Calculated properties

Ti2Sn (P6_3/mmc), pressurized to 8 GPa
functional: DFT-r2SCAN
change in volume: -5.613 %

MnCo2Ga3 (P4/mmm), pressurized to 4 GPa
functional: DFT-PBEsol
change in volume: -2.146 %